Formula  Space group  Theory  Result
MnCr(PO4)2  No. 11  r²SCAN  energy separation from the first inflection point to the first maximum 1.8 eV
Cs2CdSnTeSe3  No. 4  r²SCAN  electron band mass 0.89 m_0
Cu2WTe4  No. 111  r²SCAN+rVV10 and r²SCAN  electron Fröhlich coupling constant 0.262; conduction-band polaron binding energy 3.5 meV; polaron-renormalized electron effective mass 1.0 m_0; Fröhlich polaron coupling constant for holes 0.247; polaronic binding energy of a hole 3.1 meV; hole polaron effective mass 0.64 m_0
EuLu2Po4  P2/m  HSE06  calculated band gap 0.7 eV